DFT results

Compound & Symmetry & Theory & Ratio of absorption cross-section to particle volume for a small sphere suspended in water at wavelengths of 400 to 700 nm [μm²/μm³] & Ratio of absorption cross-section to particle volume for a small sphere suspended in water at wavelengths of 700 to 1350 nm [μm²/μm³] \\
\hline
CaYPtSi3 & Imm2 & r2SCAN & 15 & 7.2 \\
Ni3AsSe & #26 & r2SCAN & 20 & 5.4 \\